{"formula": "orthorhombic LiEuSb", "sg": "Pnma", "xc": "r2SCAN+rVV10", "energy above the hull (EAH) [meV atom⁻¹]": 0.0, "cohesive energy [eV/atom]": 3.39, "density of states at the Fermi level [per eV per atom]": 0.15, "band-structure Sommerfeld coefficient γ_band [mJ/(mol K²)]": 1.05, "mass density [g/cm^3]": 6.07, "spin-orbit-corrected formation energy per atom [eV/atom]": -1.118}
{"formula": "tetragonal LaCuZnGa2", "sg": "I-4m2", "xc": "DFT (r2SCAN)", "energy above the hull (EAH) [meV atom⁻¹]": 7, "cohesive energy [eV/atom]": 3.53, "density of states at the Fermi level [per eV per atom]": 0.36, "band-structure Sommerfeld coefficient γ_band [mJ/(mol K²)]": 4.25, "mass density [g/cm^3]": 7.15}
{"formula": "Co3Ir", "sg": "Imm2", "xc": "DFT (r2SCAN)", "energy above the hull (EAH) [meV atom⁻¹]": 23, "cohesive energy [eV/atom]": 5.30, "density of states at the Fermi level [per eV per atom]": 0.88, "band-structure Sommerfeld coefficient γ_band [mJ/(mol K²)]": 8.28, "mass density [g/cm^3]": 13, "spin-orbit-corrected formation energy per atom [eV/atom]": 0.018}
{"formula": "monoclinic CaY3Pt4", "sg": "Pm", "xc": "DFT (r2SCAN)", "energy above the hull (EAH) [meV atom⁻¹]": 6, "cohesive energy [eV/atom]": 5.90, "density of states at the Fermi level [per eV per atom]": 0.51, "band-structure Sommerfeld coefficient γ_band [mJ/(mol K²)]": 9.60, "mass density [g/cm^3]": 10.14, "spin-orbit-corrected formation energy per atom [eV/atom]": -1.213}
{"formula": "trigonal Ir2ZnSn2", "sg": "P-3m1", "xc": "DFT (r2SCAN)", "energy above the hull (EAH) [meV atom⁻¹]": 47, "cohesive energy [eV/atom]": 4.68, "density of states at the Fermi level [per eV per atom]": 0.36, "band-structure Sommerfeld coefficient γ_band [mJ/(mol K²)]": 4.20, "mass density [g/cm^3]": 12.62, "spin-orbit-corrected formation energy per atom [eV/atom]": -0.209}
{"formula": "rhombohedral NaNi3(CO3)4", "sg": "R32", "xc": "r2SCAN+U", "energy above the hull (EAH) [meV atom⁻¹]": 35, "density of states at the Fermi level [per eV per atom]": 0.25, "band-structure Sommerfeld coefficient γ_band [mJ/(mol K²)]": 11.8, "mass density [g/cm^3]": 3.71}
{"formula": "hexagonal Sc3Pd2AuIn3", "sg": "P-62m", "xc": "DFT (r2SCAN)", "energy above the hull (EAH) [meV atom⁻¹]": 33, "cohesive energy [eV/atom]": 4.21, "density of states at the Fermi level [per eV per atom]": 0.42, "band-structure Sommerfeld coefficient γ_band [mJ/(mol K²)]": 9.00, "mass density [g/cm^3]": 8.33, "spin-orbit-corrected formation energy per atom [eV/atom]": -0.782}
{"formula": "hexagonal Pt2ZrGa", "sg": "P6_3/mmc", "xc": "DFT (r2SCAN)", "energy above the hull (EAH) [meV atom⁻¹]": 0.0, "cohesive energy [eV/atom]": 6.06, "density of states at the Fermi level [per eV per atom]": 0.52, "band-structure Sommerfeld coefficient γ_band [mJ/(mol K²)]": 4.92, "mass density [g/cm^3]": 13.29, "spin-orbit-corrected formation energy per atom [eV/atom]": -1.075}
{"formula": "monoclinic potassium sesquioxide (K4(O2)3)", "sg": "Cc", "xc": "DFT (r2SCAN)", "energy above the hull (EAH) [meV atom⁻¹]": 0.0, "cohesive energy [eV/atom]": 3.09, "density of states at the Fermi level [per eV per atom]": 0.43, "band-structure Sommerfeld coefficient γ_band [mJ/(mol K²)]": 10.0, "mass density [g/cm^3]": 2.50}
{"formula": "tetragonal CeCo9Ge4", "sg": "I4/mcm", "xc": "DFT (r2SCAN)", "energy above the hull (EAH) [meV atom⁻¹]": 31, "cohesive energy [eV/atom]": 4.62, "density of states at the Fermi level [per eV per atom]": 0.68, "band-structure Sommerfeld coefficient γ_band [mJ/(mol K²)]": 22.4, "mass density [g/cm^3]": 8.63}
{"formula": "tetragonal La5Au2Zn", "sg": "I4/mcm", "xc": "DFT (r2SCAN)", "energy above the hull (EAH) [meV atom⁻¹]": 44, "cohesive energy [eV/atom]": 4.01, "density of states at the Fermi level [per eV per atom]": 0.99, "band-structure Sommerfeld coefficient γ_band [mJ/(mol K²)]": 18.72, "mass density [g/cm^3]": 8.13, "spin-orbit-corrected formation energy per atom [eV/atom]": -0.531}
{"formula": "orthorhombic Hf3Cu4Ga4", "sg": "Immm", "xc": "DFT (r2SCAN)", "energy above the hull (EAH) [meV atom⁻¹]": 3, "cohesive energy [eV/atom]": 4.59, "density of states at the Fermi level [per eV per atom]": 0.29, "band-structure Sommerfeld coefficient γ_band [mJ/(mol K²)]": 7.5, "mass density [g/cm^3]": 10.46, "spin-orbit-corrected formation energy per atom [eV/atom]": -0.407}
{"formula": "orthorhombic Sr3In2Sn2", "sg": "Immm", "xc": "DFT (r2SCAN)", "energy above the hull (EAH) [meV atom⁻¹]": 30, "cohesive energy [eV/atom]": 3.08, "density of states at the Fermi level [per eV per atom]": 0.27, "band-structure Sommerfeld coefficient γ_band [mJ/(mol K²)]": 4.48, "mass density [g/cm^3]": 5.07, "spin-orbit-corrected formation energy per atom [eV/atom]": -0.695}
{"formula": "orthorhombic CaLaIr2Al", "sg": "Imm2", "xc": "DFT (r2SCAN)", "energy above the hull (EAH) [meV atom⁻¹]": 0.0, "cohesive energy [eV/atom]": 5.56, "density of states at the Fermi level [per eV per atom]": 0.54, "band-structure Sommerfeld coefficient γ_band [mJ/(mol K²)]": 6.30, "mass density [g/cm^3]": 9.18, "spin-orbit-corrected formation energy per atom [eV/atom]": -0.775}
{"formula": "rhombohedral Cr6GaAs", "sg": "R-3", "xc": "DFT (r2SCAN)", "energy above the hull (EAH) [meV atom⁻¹]": 165, "cohesive energy [eV/atom]": 3.30, "density of states at the Fermi level [per eV per atom]": 0.21, "band-structure Sommerfeld coefficient γ_band [mJ/(mol K²)]": 3.92, "mass density [g/cm^3]": 6.52}
{"formula": "Cr3GaC", "sg": "Pm-3m", "xc": "DFT (r2SCAN)", "energy above the hull (EAH) [meV atom⁻¹]": 81, "cohesive energy [eV/atom]": 4.19, "density of states at the Fermi level [per eV per atom]": 0.41, "band-structure Sommerfeld coefficient γ_band [mJ/(mol K²)]": 4.85, "mass density [g/cm^3]": 6.40}
{"formula": "CsRb2CrCl8", "sg": "P2/m", "xc": "r2SCAN+U+rVV10", "energy above the hull (EAH) [meV atom⁻¹]": 87, "density of states at the Fermi level [per eV per atom]": 0.52, "band-structure Sommerfeld coefficient γ_band [mJ/(mol K²)]": 14.9, "mass density [g/cm^3]": 3.19}
{"formula": "monoclinic Sc3Ag2In4", "sg": "C2/m", "xc": "DFT (r2SCAN)", "energy above the hull (EAH) [meV atom⁻¹]": 30, "cohesive energy [eV/atom]": 3.45, "density of states at the Fermi level [per eV per atom]": 0.50, "band-structure Sommerfeld coefficient γ_band [mJ/(mol K²)]": 10.71, "mass density [g/cm^3]": 6.97}
{"formula": "NbMoGe4", "sg": "C2/m", "xc": "DFT (r2SCAN)", "energy above the hull (EAH) [meV atom⁻¹]": 65, "cohesive energy [eV/atom]": 4.77, "density of states at the Fermi level [per eV per atom]": 0.30, "band-structure Sommerfeld coefficient γ_band [mJ/(mol K²)]": 4.26, "mass density [g/cm^3]": 8.48}
{"formula": "Ni5AlSi2", "sg": "Pbam", "xc": "DFT (r2SCAN)", "energy above the hull (EAH) [meV atom⁻¹]": 80, "cohesive energy [eV/atom]": 5.01, "density of states at the Fermi level [per eV per atom]": 0.48, "band-structure Sommerfeld coefficient γ_band [mJ/(mol K²)]": 9.12, "mass density [g/cm^3]": 7.21}
{"formula": "Sr4Th3UN8", "sg": "R-3m", "xc": "DFT (r2SCAN)", "energy above the hull (EAH) [meV atom⁻¹]": 9, "cohesive energy [eV/atom]": 5.80, "density of states at the Fermi level [per eV per atom]": 0.32, "band-structure Sommerfeld coefficient γ_band [mJ/(mol K²)]": 12.0, "mass density [g/cm^3]": 8.18, "spin-orbit-corrected formation energy per atom [eV/atom]": -1.509}
{"formula": "cubic U4Tc7Si6", "sg": "Im-3m", "xc": "DFT (r2SCAN)", "energy above the hull (EAH) [meV atom⁻¹]": 0.0, "cohesive energy [eV/atom]": 6.11, "density of states at the Fermi level [per eV per atom]": 0.49, "band-structure Sommerfeld coefficient γ_band [mJ/(mol K²)]": 19.4, "mass density [g/cm^3]": 10.88, "spin-orbit-corrected formation energy per atom [eV/atom]": -0.654}
{"formula": "CaCu2Ga", "sg": "P63/mmc", "xc": "DFT (r2SCAN)", "energy above the hull (EAH) [meV atom⁻¹]": 8, "cohesive energy [eV/atom]": 3.48, "density of states at the Fermi level [per eV per atom]": 0.36, "band-structure Sommerfeld coefficient γ_band [mJ/(mol K²)]": 3.40, "mass density [g/cm^3]": 5.22}
{"formula": "orthorhombic BaPd5Sn3", "sg": "Cmcm", "xc": "DFT (r2SCAN)", "energy above the hull (EAH) [meV atom⁻¹]": 1, "cohesive energy [eV/atom]": 4.23, "density of states at the Fermi level [per eV per atom]": 0.40, "band-structure Sommerfeld coefficient γ_band [mJ/(mol K²)]": 8.55, "mass density [g/cm^3]": 8.73, "spin-orbit-corrected formation energy per atom [eV/atom]": -0.635}